Computed values

Ti₂TeS₂ [#11] | r²SCAN | net moment 0.24 μB per formula unit
SrMgCoH₆ [#129] | r²SCAN (remark: the magnetic order is undecided) | net moment 0.00 μB per formula unit
Fe2Co3Si [P-3m1] | r²SCAN | net moment 10.89 μB per formula unit
BaMgVF₆ [#14] | r2SCAN+U | net moment 0.00 μB per formula unit
Eu3ReO6 [P21/c] | r²SCAN | net moment 22.0 μB per formula unit
FeZrI₄Br₂ [#12] | r2SCAN+U | net moment 0.00 μB per formula unit
YFe₂Co₂B [#35] | r²SCAN | net moment 0.00 μB per formula unit
CaFeO₂ [#113] | r2SCAN+U | net moment 0.00 μB per formula unit
MnFe2 [Fmmm] | GGA-PBEsol (remark: another spin order may be lower) | net moment 4.95 μB per formula unit
Bi₂Si₂O₇ [#12] | r2SCANh | net moment 0.00 μB per formula unit
Gd₆CoCuIn [#71] | r²SCAN | net moment 45.74 μB per formula unit
TlTa₄Sb₁₁O₃₂ [#1] | r²SCAN | net moment 0.00 μB per formula unit
GeSbAsSe₅ [#4] | r2SCAN+rVV10 | net moment 0.00 μB per formula unit
Nb₃W₃Mo₃Mn₂Fe [#44] | TM (remark: another spin order may be lower) | net moment 1.05 μB per formula unit
Cs₂Ag₂PaTe₄ [#12] | r2SCAN+rVV10 | net moment 0.00 μB per formula unit
Li₂USe₃ [#12] | HSE06 | net moment 2.00 μB per formula unit